DFT results

Hf2CuSi4 [Cmcm, no. 63]
functional: r2SCAN
unscreened Drude ħω_p: 3.53 eV
smallest principal Drude plasma energy ħω_p: 2.16 eV
lowest plasmon energy: 19.10 eV
total solar absorptance of an opaque surface: 44 %
daylight transmission at 10 nm thickness: 19 %
width of the energy range where the principal components of Re ε differ in sign: 0.00 eV

CuAu-ordered copper indium sulfide, (110) in-plane biaxial strain of -1.5%
functional: PBEsol
lowest optical phonon frequency at Γ (imaginary shown as negative): 61.10 1/cm

Ba8As5S [I-4, no. 82]
functional: r2SCAN+rVV10
K0: 35 GPa

chalcopyrite ZnSiP2 [I-42d], interstitial Si, in the growth that favours it most
functional: r2SCAN with HSE06 band edges
ΔEf(q = +2) with the Fermi energy at the VBM: 2.35 eV
ΔEf(q = +1) with the Fermi energy at the VBM: 3.54 eV
ΔEf(q = 0) with the Fermi energy at the VBM: 4.51 eV
ΔEf(q = -1) with the Fermi energy at the VBM: 6.30 eV

BaCa2ZnS4 [Cmcm]
functional: r2SCAN
average electronic permittivity εel: 4.80

Ta5Nb2Pt [C2/m, no. 12]
functional: r2SCAN
tantalum 5d density of states at the Fermi energy per eV per tantalum atom: 0.69
niobium 4d density of states at the Fermi energy per eV per niobium atom: 0.75
platinum 5d density of states at the Fermi energy per eV per platinum atom: 0.30

Sc3MoC3 [Cmcm]
functional: r2SCAN
mean Bader charge on scandium atoms: 1.71 e
mean Bader charge on molybdenum atoms: 0.59 e
mean Bader charge on carbon atoms: -1.91 e

ordered Ge0.25Si0.75O2 [P3221, no. 154]
functional: r2SCAN
ordinary refractive index: 1.578
n (E ∥ c): 1.590

Ba2RhTaO6 [Fm-3m, no. 225]
functional: r2SCAN+SOC
r2SCAN gap with SOC: 1.48 eV

BiS2 (bismuth disulfide) [P21, no. 4], electrons
functional: r2SCAN+SOC
remark: The undoped crystal's own electrons and holes change the coefficient by 10 μV/K or more up to 10¹⁹ per cm³ at 900 K, and the second set's often at heavier doping and lower temperature too. Those values hang on the gap, and on giving electrons and holes the same relaxation time. r2SCAN usually makes a gap too narrow. HSE06 gives these bands a gap of 0.96 eV
thermopower at 600 K for a doping level of 1e+18 cm⁻³: -494 uV/K
thermopower at 600 K for a doping level of 1e+19 cm⁻³: -310 uV/K
thermopower at 600 K for a doping level of 1e+20 cm⁻³: -154 uV/K
thermopower at 600 K for a doping level of 1e+21 cm⁻³: -70 uV/K

V(SeO3)2 [P21/c, no. 14], calculated at 600 K
functional: r2SCAN+U
lattice thermal conductivity: 2.2 W m⁻¹ K⁻¹
isotopically pure κph: 2.2 W m⁻¹ K⁻¹
lattice thermal conductivity of a polycrystal with 100 nm grains: 1.9 W m⁻¹ K⁻¹
thermal diffusivity due to phonons: 0.87 mm²/s
ρc_v: 2.52 MJ/(m³ K)
anharmonic linewidth/frequency (heat-capacity-weighted, %): 5.3

NaBa2IrO6 (311) surface [Fm-3m, no. 225]
functional: r2SCAN
surface energy σ: 0.95 J m⁻²

CaRhZnGa2 [I-4m2, no. 119]
functional: r2SCAN
resistivity–mean free path product along the worst axis: 14.3 ×10⁻¹⁶ Ω m²

corundum (aluminum oxide), Ru_Al, growth conditions giving the lowest defect formation energy
functional: r2SCAN with HSE06 band edges
remark: further charges may be stable
energy of defect formation with the Fermi level at the gap centre: 1.68 eV

LaNiCuSi2, (100) film, slab thickness of about 8 Å, indexed in the ordered cell, Cu atoms nearest the surface replaced with Ag
functional: PBEsol
mean density of states in a window of roughly ±0.2 eV centred on EF: 0.585 states/eV per atom

AuTl2Bi [Cmcm]
functional: vdW-DF-cx
D_calc: 12.13 g/cm³
decomposition energy (negative if stable): 42 meV atom⁻¹
D(EF): 0.39 per eV per atom